Calculated properties

[DFT (r2SCAN)] Mg1 Ni16 Sr2 [R3m]: states at the Fermi level per eV per atom of its element (Sr 4d) = 0.18, states at the Fermi level per eV per atom of its element (Ni 3d) = 1.03
[DFT (r2SCAN)] Al1 C2 Hf4 In1 [P6̄m2]: states at the Fermi level per eV per atom of its element (Hf 5d) = 0.39, states at the Fermi level per eV per atom of its element (In 5s) = 0.028, states at the Fermi level per eV per atom of its element (In 5p) = 0.11, states at the Fermi level per eV per atom of its element (Al 3p) = 0.12, states at the Fermi level per eV per atom of its element (C 2p) = 0.031
[DFT (r2SCAN)] Al1 C2 Hf4 S1 [P6̄m2]: states at the Fermi level per eV per atom of its element (Hf 5d) = 0.32, states at the Fermi level per eV per atom of its element (Al 3p) = 0.11, states at the Fermi level per eV per atom of its element (C 2p) = 0.022, states at the Fermi level per eV per atom of its element (S 3p) = 0.019
[DFT (r2SCAN)] Ca2AgZn3Al4 [P-4m2]: states at the Fermi level per eV per atom of its element (Ca 3d) = 0.38, states at the Fermi level per eV per atom of its element (Ag 4d) = 0.074, states at the Fermi level per eV per atom of its element (Zn 3d) = 0.012, states at the Fermi level per eV per atom of its element (Al 3p) = 0.49